{"compound": "layered LiCoO2", "space_group": "R-3m", "method": "rVV10", "volume of the conventional unit cell (hexagonal axes, Z = 3) [Å³]": 99.60, "volume per atom [Å³]": 8.300}
{"compound": "Ca2LaYAg2Te6", "space_group": "C2/m", "method": "MACE-MPA-0 (machine-learned potential)", "volume of the conventional unit cell [Å³]": 741.9, "number of atoms in the cell": 24}